Calculated properties

We ran r2SCAN+rVV10 on BaHg2Tl7 [P4/mmm] and found that its cell volume (Z = 1) is 292.2 Å³ and its volume per atom is 29.22 Å³. We ran r2SCAN+rVV10 on NiTe3 [P-3m1] and found that its volume of the conventional unit cell (12 atoms) is 295.2 Å³.